## tetragonal CuMgBeInTe4 [I-4]
r²SCAN+rVV10 results
net moment per formula unit: 0.00 μB

## monoclinic K2MgCl4 [P21]
r2SCAN meta-GGA results
net moment per formula unit: 0.00 μB

## orthorhombic CsNa2Sb [Pmmn]
r²SCAN+rVV10 results
net moment per formula unit: 0.00 μB

## trigonal Ba3CaIr2O9 [P-3m1]
r2SCAN meta-GGA results
remark: the magnetic order is undecided
net moment per formula unit: 0.00 μB

## monoclinic La2SnTe [C2/c]
HSE06 hybrid DFT results
net moment per formula unit: 0.00 μB

## La2InH [P4/nmm]
DFT-LDA results
net moment per formula unit: 0.00 μB

## orthorhombic Sc3ZrN4 [Cmmm]
r²SCAN+rVV10 results
net moment per formula unit: 0.00 μB

## orthorhombic Tl4SeI2 [Pbam]
r²SCAN+rVV10 results
net moment per formula unit: 0.00 μB

## double perovskite Sr2InTaO6
r2SCAN meta-GGA results
net moment per formula unit: 0.00 μB

## rhombohedral PbFe6(SO4)4(OH)12 [R-3m]
r²SCAN+U+rVV10 results
remark: the magnetic order is undecided
net moment per formula unit: 0.00 μB

## hexagonal Co3Al [P-6m2]
r2SCAN meta-GGA results
remark: another spin order may be lower
net moment per formula unit: 4.78 μB

## ScV3Ru4 [P4/mmm]
r2SCAN meta-GGA results
net moment per formula unit: 1.49 μB

## AcIn5 [P4/mmm]
r2SCAN meta-GGA results
net moment per formula unit: 0.00 μB

## monoclinic Cu2Fe4V6O17 [Cm]
PBE+U results
remark: another spin order may be lower
net moment per formula unit: 22.01 μB

## Pt2MoS6 [C2/m]
r²SCAN+rVV10 results
remark: another spin order may be lower
net moment per formula unit: 2.00 μB

## Mn2Mo3O8 [P63mc]
r2SCAN meta-GGA results
remark: the magnetic order is undecided
net moment per formula unit: 0.00 μB

## rhombohedral Ga3O3(AsO4) [R3m]
r²SCAN+rVV10 results
net moment per formula unit: 0.00 μB

## GdCuGe [P63/mmc]
r2SCAN meta-GGA results
remark: other calculations of this phase find no net moment
net moment per formula unit: 7.07 μB

## orthorhombic Rb2MnO3 [Cmcm]
r²SCAN+U results
net moment per formula unit: 0.00 μB

## SnBrF [Pnma]
r2SCAN meta-GGA results
net moment per formula unit: 0.00 μB

## tetragonal AgMnF3 [I4/mcm]
HSE06 hybrid DFT results
net moment per formula unit: 0.00 μB

## tetragonal TiAuIn2 [P4/mmm]
r2SCAN meta-GGA results
net moment per formula unit: 0.00 μB

## orthorhombic Ba3CdGa [Cmcm]
r²SCAN+rVV10 results
net moment per formula unit: 0.00 μB

## tetragonal Ag2WSe4 [I-42m]
rev-vdW-DF2 results
net moment per formula unit: 0.00 μB

## cubic CoCuIr4O8 [F-43m]
DFT (PBEsol) results
remark: another spin order may be lower
net moment per formula unit: 3.39 μB

## orthorhombic Ga2TiIr3O12 [Cmmm]
r2SCAN meta-GGA results
net moment per formula unit: 0.00 μB

## orthorhombic Si2Se3 [Cmcm]
r²SCAN+rVV10 results
net moment per formula unit: 0.00 μB

## V2Os3Si [I4/mmm]
r2SCAN meta-GGA results
net moment per formula unit: 0.00 μB

## tetragonal Fe2CoRh [P4/mmm]
r2SCAN meta-GGA results
net moment per formula unit: 9.2 μB

## orthorhombic Eu2Mg4SiGe3 [Amm2]
BEEF-vdW results
remark: another spin order may be lower
net moment per formula unit: 14.25 μB

## cubic Zr3Ni3Sb4 [I-43d]
r2SCAN meta-GGA results
net moment per formula unit: 0.00 μB

## orthorhombic Zr6Cr3NiIr2 [Cmmm]
r2SCAN meta-GGA results
remark: another spin order may be lower
net moment per formula unit: 3.52 μB